Simulation summary

VS2 [Pbcn] | PBEsol | unit cell volume (Z = 4) 189.0 Å³
HgZn2S3 [R3m] | r2SCAN | unit cell volume (hexagonal axes, 18 atoms) 388.4 Å³
ScMn4Si2 [Cmmm] | r2SCAN | volume of the conventional unit cell (14 atoms) 204.4 Å³
TaPt [Pmma] | EAM (force field) (remark: doubtful: it relaxed to a cell whose proportions differ from the given one's by over 8%) | unit-cell volume 199.5 Å³ | number of formula units Z 6
Sc4CS3 [C2/m] | r2SCAN | unit cell volume (16 atoms) 264.8 Å³
CaLaSe2 [I41/amd] | PBEsol | unit-cell volume (Z = 4) 420.8 Å³
Au5Zn [P-62m] | LDA | volume of the conventional unit cell 98.09 Å³ | number of formula units Z 1
Y3CoGa5 [P-62m] | r2SCAN | unit cell volume (Z = 1) 172.0 Å³ | volume per atom 19.11 Å³
KCaPt6B2 [P6/mmm] | r2SCAN | cell volume 155.1 Å³ | number of atoms in the cell 10
CaAgCoAs2 [I-4m2] | PBE | volume of the unit cell (Z = 2) 191.3 Å³
HfMoSeTe3 [P-6m2] | rev-vdW-DF2 | unit cell volume (Z = 2) 313.1 Å³
Ta5TiC6 [Cmmm] | WC | unit cell volume 260.5 Å³ | number of formula units Z 2